Calculated properties

Sc5Pt2 (C2/c)
functional: r2SCAN
magnetic moment: 0.00 μB/atom